Simulation summary

| Compound | Symmetry | Theory | Result |
|---|---|---|---|
| KYC8O8 | P4/mcc | DFT-r2SCAN | hole mass (in the ab plane) 11 m_e; hole mass (along c) 1.1 m_e |
| tetragonal Sr3Cu2O4F2 | I4/mmm | DFT-r2SCAN | hole mass (in the ab plane) 0.33 m_e |
| CuHf2F11 | C2/c | DFT-r2SCAN | hole mass (along a) 2.3 m_e; hole mass (along b) 5.7 m_e |
| monoclinic CsBaAsSe4 | P21/m | r²SCAN+rVV10 | hole mass (along b) 0.32 m_e; hole mass (at 5° from a) 3.2 m_e; hole mass (at 5° from the normal to the ab plane) 25 m_e |